First-principles data

RbK2LuV2O8 (space group P-3m1) / HSE / computed energy band gap: 4.99 eV
EuLuPd2 (space group P4/mmm, no. 123), recoil-free γ-ray resonance absorption by europium-151 / r²SCAN / europium isomer shift referenced to EuF3: -5.6 mm/s / Mössbauer quadrupole coupling of europium: -11.91 mm/s / principal EFG component V_zz at the Eu site: -9.48 ×10²¹ V/m² / Eu-site field-gradient asymmetry parameter: 0.00